Computed values

triclinic ThSc8La7O24 (P1)
functional: r²SCAN
D_calc: 5.91 g/cc
energy above the convex hull of competing phases: 83 meV/atom
E_coh per atom: 7.09 eV atom⁻¹

tetragonal ScSbSe (P4/nmm)
functional: r²SCAN
ε_1 at 633 nm: 3.6
optical dielectric constant (imaginary part, 633 nm): 11

orthorhombic TiSSe (Pnma)
functional: LDA
cell volume per atom: 19.0 Å³/atom

cubic CrBa2SbO6 (Fm-3m), at T = 600 K
functional: r2SCAN+U
3rd-order/2nd-order force ratio in percent for thermal displacements with classical statistics: 24
Γ_4ph as a percentage of Γ_total for heat-carrying phonons: 10
off-diagonal contribution to lattice thermal conductivity in percent: 9

As2Te3(001) (C2/m) on a RbLaO2(10-14) (R-3m) substrate
functional: r2SCAN+rVV10
interfacial work of separation: 0.512 J m⁻²
shortest interatomic distance across the interface: 1.78 angstrom
interfacial dipole shift: 1.77 eV

rhombohedral AlCu2IrSc4 (R-3m)
functional: r²SCAN
L* (CIELAB colour): 74
a* value: 2
CIELAB b*: 3
CIELAB chroma C*: 3

monoclinic V2FeAg3O8 (C2/c)
functional: r2SCAN+U
paramagnetic Curie–Weiss temperature: -17 K

amorphous Al34Sn32In20Ga14 oxide
functional: r2SCAN+rVV10
remark: a learned potential made the glass
specific heat capacity in the harmonic approximation at 500 K: 0.546 kJ/(kg K)
specific heat capacity in the harmonic approximation at 600 K: 0.567 kJ/(kg K)

rhombohedral Hg6NaF12 (R-3)
functional: r²SCAN
wavelength at the reflectance minimum: 690 nm
reflectance at the local minimum of the reflection spectrum: 0.0 %

orthorhombic SrGe2(001), Sr termination above 2 Ge
functional: r²SCAN
surface relaxation Δz of the outer Sr atoms (relative to the slab center, outward positive): -0.29 angstrom

tetragonal GaCoMn2 (P4/mmm)
functional: PBEsol+DMFT
max. long-lived d moment (PM state): 2.870 μ_B
max. instantaneous d moment: 3.199 μ_B

rhombohedral ScYPTe (R3m)
functional: r²SCAN
mean Y Bader volume: 16.7 Å^3
mean Sc Bader volume: 11.5 Å^3
mean P Bader volume: 30.1 Å^3
mean Te Bader volume: 37.5 Å^3